Formula & Space group & System & Theory & κL [W/mK] & Monoisotopic lattice thermal conductivity [W/mK] & Lattice thermal conductivity including grain-boundary scattering (100 nm grains) [W/mK] & Lattice thermal diffusivity (D_lat) [mm²/s] & CV per unit volume [MJ/(m³ K)] & Heat-capacity-weighted anharmonic phonon linewidth as a percentage of frequency \\
\hline
CoPS & Pbca & temperature: 300 K & r²SCAN & 39 & 40 & 21 & 16 & 2.53 & 0.16 \\